orthorhombic GaIr4La2Si3 (C222), Ca_La, 1 in 6 | DFT (r2SCAN) | N(E) within ~0.4 eV of EF: 0.491 states/eV per atom
tetragonal Si2Ta2TiZr (P4mm) | r²SCAN+SOC | N(E) within ~0.4 eV of EF: 0.462 states/eV per atom | energy of mixing ΔE_mix (reference states: ZrTaSi and TiTaSi, both in space group P4/nmm): 14.62 meV per atom